DFT results

Crystal  Space group  Functional  Magnetic moment [μB/atom]
CaCuP  P6_3/mmc  r²SCAN  0.00
HgMnS2  R3m  r²SCAN  0.00
CeBeN2  Cmcm  r²SCAN  0.00
ordered Cs1.5Na0.5Pb4O9  P6_3/mmc  r2SCAN+rVV10  0.00